DFT results

compound; symmetry; functional; remark; magnetic moment per formula unit [μB]
Co3Cu4; R3, no. 146; v2-sregTM; another spin order may be lower; 4.92
Rb2CaSnO4; Pnnm, no. 58; r2SCAN+rVV10; -; 0.00